PdAuSn<sub>8</sub> [C222] by PBEsol => unit cell volume 483.5 Å³, number of formula units Z 2, volume per atom 24.17 Å³
KVO<sub>3</sub> [Pbcm] by r2SCAN+rVV10 => unit cell volume 303.8 Å³, number of atoms in the cell 20
TaSnS<sub>2</sub>Se<sub>2</sub> [C2/m] by r2SCAN+rVV10 => unit cell volume 270.4 Å³, number of atoms in the cell 12
K<sub>2</sub>Na<sub>3</sub>B<sub>3</sub> [Cmce] by r²SCAN => unit cell volume (128 atoms) 4210 Å³